r²SCAN+SOC run on Ag2TeSe2S [Cc] (remark: The undoped crystal's own electrons and holes change the coefficient by 10 μV/K or more up to 10¹⁸ per cm³ at 600 K and up to 10¹⁹ at 900 K, and the second set's often at heavier doping and lower temperature too. Those values hang on the gap, and on giving electrons and holes the same relaxation time. r2SCAN usually makes a gap too narrow. HSE06 gives these bands a gap of 1.24 eV) finished: S (undoped, 600 K) = -38 μV/K, S (undoped, 900 K) = 0 μV/K
r²SCAN+U run on AlFeAg2O4 [P-3m1] finished: mean Ag on-site force constant = 145 N/m, mean Fe on-site force constant = 259 N/m, mean Al on-site force constant = 264 N/m, mean O on-site force constant = 220 N/m
r²SCAN run on Ag5PdMg6 [P2/m] finished: density of states at the Fermi level = 0.29 per eV per atom
r²SCAN run on Ga2ZnAu6 [C2/m] finished: real part of the relative permittivity at 633 nm = -22, imaginary part of the dielectric function at 633 nm = 16
r²SCAN run on CuAgBa2Te2F2 [P-4m2], at 4 GPa finished: lowest zone-center optical phonon frequency (negative if imaginary) = 17.11 cm⁻¹, average high-frequency dielectric constant = 6.089, static refractive index n(0) averaged over directions = 2.468
r²SCAN run on IrNiW2 [Pmmm] finished: unscreened plasma frequency = 5.53 eV, rms Fermi velocity ⟨v_F²⟩^(1/2) = 5.18 ×10⁵ m/s, ρ·λ = 9.54 ×10⁻¹⁶ Ω m², smallest principal plasma frequency = 4.97 eV, largest principal plasma frequency = 6.50 eV, ρλ product along the best axis = 7.30 ×10⁻¹⁶ Ω m²
GGA-PBEsol run on Ca3FeNb2O9 [P-3m1] finished: formation energy from the elements = -2.65 eV atom⁻¹
r²SCAN+rVV10 run on SnSc2Te4 [C2/m] finished: dE_g/dP = -72.4 meV/GPa, calculated volume deformation potential of the band gap a_V = 2.82 eV, calculated derivative of the smallest direct gap with respect to ln V = 3.00 eV, bulk modulus B = 39.0 GPa
r²SCAN run on Ga2SiTe [I-42d], +2% [001] uniaxial strain, lateral dimensions fixed finished: E(ε) − E(0) = 2.983 meV/atom, uniaxial stress (tension positive) = 1.832 GPa
r²SCAN+rVV10 with HSE06 band edges run on tetragonal Cr5B3 (101)/tetragonal ZnSnP2 (100) (remark: this method failed a lab check: a barrier's change between two metals on one substrate) finished: n-SBH = 0.980 eV, p-SBH = 0.737 eV
r²SCAN run on Pt3Ni2Y [P6/mmm] finished: net magnetic moment μ = 0.00 μB per atom
r²SCAN run on SnLi2GeSe4 [Cm] finished: electron band mass = 0.44 m_e
r²SCAN run on Fe4MnTi3 [P4/mmm] finished: magnetic polarization J = 0.88 T, spin polarization P at the Fermi energy = -31 %
GGA-PBEsol run on TaTlO3 [Pm-3m] finished: area-weighted mean surface energy from the Wulff construction = 0.53 J/m^2, percentage of total facet area from the dominant form in the equilibrium morphology = 100 %, flatness of the equilibrium crystal shape = 1, equilibrium crystal shape (ECS) elongation = 1, Wadell sphericity of the Wulff polyhedron = 0.95, formation energy at a particle size of 5 nm = -2.167 eV atom⁻¹
r²SCAN+rVV10 run on Si46C20N34 glass (at.%, density 2.736 g/cm³) (remark: a learned potential made the glass; the glass is under strong stress) finished: mean Born charge of C = -2.36 e, mean Born charge of N = -2.70 e, mean Born charge of Si = 3.01 e
r²SCAN+rVV10 run on Rb4I3Br [Cmmm] finished: electron band mass = 0.36 m_e
r²SCAN+rVV10 run on SnNa2Cs3P3 [Cmce], 300 K finished: cubic anharmonic force as a percentage of the harmonic force at classical thermal displacements = 25, percent of heat-carrying phonon scattering due to four-phonon processes = 12, 100 × κ_C/(κ_P + κ_C) = 15
r²SCAN run on Mg2Si5O12 [Pmma] finished: net magnetic moment μ = 0.00 μB per atom
r²SCAN+rVV10 shifted to the HSE06 gap run on C10H11BrO2 [P21] finished: direct absorption edge (α = 1 μm⁻¹) = 4.27 eV, calculated optical absorption onset relative to E_g = 0.14 eV, direct absorption edge (α = 10 μm⁻¹) = 4.35 eV, direct-transition absorption coefficient α(589 nm) = 0.00 per μm, theoretical maximum power conversion efficiency of a 0.5 μm thick solar cell from direct absorption = 0.0 %
Boltzmann equation in r²SCAN run on Be2SiO4 [R-3], temperature: 300 finished: orientation-averaged phonon thermal conductivity at room temperature from r²SCAN Boltzmann transport calculations = 60.57 W/mK, lattice thermal conductivity along the least conductive direction at room temperature (r2SCAN) = 50.3 W/mK, anisotropy factor κ_lat(max)/κ_lat(min) at room temperature from the BTE with the r2SCAN meta-GGA = 1.61, mean phonon Γ/ω at room temperature (r2SCAN BTE) = 0.31 %, fraction of the phonon thermal conductivity carried by interband tunneling at room temperature (r2SCAN BTE) = 1.41 %
r²SCAN run on FeCrB2 [Amm2] finished: elastic constant C44 = 206 GPa, elastic constant C55 = 224 GPa, elastic constant C66 = 247 GPa
HSE run on Ir2K3O6 [R-3] finished: calculated max. energy gap near E_F = 0.692 eV, calculated energy gap between occupied and unoccupied states = 0.237 eV
r²SCAN run on NiCoAs4 [P2/m] finished: modulus of rigidity (G) = 86.5 GPa, E-modulus = 213 GPa, Poisson's ratio ν = 0.23, crystal density = 7.29 g/cm3, bulk modulus B = 132 GPa, A^U = 1.1
DD-RSH-CAM run on LiRb5O2Te [P4/mmm], V(O) defect (remark: further charges may be stable) finished: (+/2+) level relative to the valence band maximum = 1.10 eV, (+/2+) level's depth below the conduction band minimum = 2.50 eV, (0/+) level relative to the valence band maximum = 2.54 eV, (0/+) level's depth below the conduction band minimum = 1.07 eV